First-principles data

With DFT-PBEsol, we obtain for NaTaN2 in I-42d, no. 122 a unit-cell volume (16 atoms) of 248.5 Å³.
With DFT-PBEsol, we obtain for KLiAg6Se4 in Cm, no. 8 a unit cell volume (24 atoms) of 538.7 Å³.
With DFT-PBEsol, we obtain for CaC4O4 in I4_1/amd, no. 141 a unit cell volume (36 atoms) of 484.7 Å³ and a volume per atom of 13.46 Å³.
With MACE-MPA-0 (machine-learned potential), we obtain for CoPd3Ni2 in Amm2, no. 38 a unit cell volume (12 atoms) of 161.1 Å³.
Calculations on PbSn2ZnS4 in Cm, no. 8 with PET-MAD-S 1.6 (machine-learned potential) yield a cell volume of 410.9 Å³ and a number of formula units Z of 2.
With r2SCAN+D3(BJ), we obtain for TaTe2 in Fmm2, no. 42 a cell volume V of 330.4 Å³, a number of atoms in the cell of 12 and a volume per atom of 27.53 Å³.
Calculations on Sc2PbSnO6 in R-3, no. 148 with MACE-MPA-0 (machine-learned potential) yield a volume of the conventional unit cell (hexagonal axes) of 439.5 Å³ and a number of atoms in the cell of 30.
With r2SCAN+rVV10, we obtain for HgAu2SnSe4 in Pc, no. 7 a volume of the conventional unit cell (16 atoms) of 438.6 Å³.
Calculations on CoO in P-3m1, no. 164 with r2SCAN+U yield a cell volume of 633.6 Å³ and a number of atoms in the cell of 64.
With GFN1-xTB (tight binding), we obtain for GeSi3 in P3m1, no. 156 a cell volume V (4 atoms) of 90.23 Å³.
Calculations on Mg3Zn2Se5 in R-3m, no. 166 with MS0 yield a unit cell volume (hexagonal axes) of 594.1 Å³, a number of formula units Z of 3 and a volume per atom of 19.80 Å³.
Calculations on wurtzite InP with DFT-r2SCAN yield a cell volume (4 atoms) of 102.9 Å³.
With DFT-r2SCAN, we obtain for Ba2MnNbO6 in Fm-3m, no. 225 (remark: not the ground state) a cell volume of 531.6 Å³ and a number of formula units Z of 4.
With DFT-PBEsol, we obtain for Ho2Re2C3 in C2/m, no. 12 a unit cell volume of 191.9 Å³ and a number of atoms in the cell of 14.
With r2SCANh, we obtain for Bi2FeTa3O12 in Pc, no. 7 a cell volume V (Z = 2) of 453.2 Å³ and a volume per atom of 12.59 Å³.
Calculations on W3Co2Si in Fd-3m, no. 227 with DFT-r2SCAN yield a cell volume V (Z = 16) of 1257 Å³.
Calculations on Sr2OBrI in C2/m, no. 12 with DFT-r2SCAN yield a unit cell volume of 665.7 Å³ and a number of formula units Z of 4.
Calculations on Na2CdBrCl3 in Amm2, no. 38 with DFT (LDA) yield a cell volume of 330.1 Å³, a number of formula units Z of 2 and a volume per atom of 23.58 Å³.
Calculations on CaLaPdAg in F-43m with revTPSS yield a unit cell volume (Z = 4) of 386.3 Å³.
With DFT-PBEsol, we obtain for Cd6PAs3 in R-3m, no. 166 a unit cell volume (hexagonal axes) of 740.7 Å³ and a number of formula units Z of 3.
With GFN1-xTB (tight binding), we obtain for famatinite-type InGa3P4 a volume of the unit cell of 369.6 Å³ and a number of formula units Z of 2.
With AM05, we obtain for Ta5W3 in Cmmm a conventional cell volume of 267.9 Å³ and a number of atoms in the cell of 16.
With r2SCAN+rVV10, we obtain for Bi2S3 in R-3m, no. 166 a conventional cell volume (hexagonal axes) of 392.6 Å³ and a number of atoms in the cell of 15.
With DFT-r2SCAN, we obtain for Ga8B4AsPSb10 in Cm, no. 8 a unit cell volume (48 atoms) of 1147 Å³.
With DFT-r2SCAN, we obtain for Y5HfN6 in C2/m, no. 12 a unit-cell volume (Z = 2) of 335.8 Å³.
Calculations on KClO3 in I-43m, no. 217 with DFT-r2SCAN yield a unit-cell volume (40 atoms) of 679.2 Å³.
With DFT (LDA), we obtain for Bi4GeTe7 in P-3m1, no. 164 a conventional cell volume (Z = 1) of 376.2 Å³ and a volume per atom of 31.35 Å³.
Calculations on PbGeSeTe in R3m with DFT-PBEsol yield a cell volume V (hexagonal axes) of 327.5 Å³ and a number of atoms in the cell of 12.
With DFT-r2SCAN, we obtain for LaMg2Ni2 in C2/m, no. 12 a unit cell volume of 203.8 Å³ and a number of formula units Z of 2.
Calculations on α-ThSi2-type LaSi2 with PET-OMAD-S (machine-learned potential) yield a unit cell volume (Z = 4) of 250.9 Å³.
Calculations on CsAsN2 in Fd-3m, no. 227 with DFT-r2SCAN (remark: doubtful: two programs disagree under PBEsol) yield a unit cell volume of 535.5 Å³, a number of atoms in the cell of 32 and a volume per atom of 16.73 Å³.
With RPBE, we obtain for DyNiSb in F-43m a unit cell volume of 263.9 Å³ and a number of formula units Z of 4.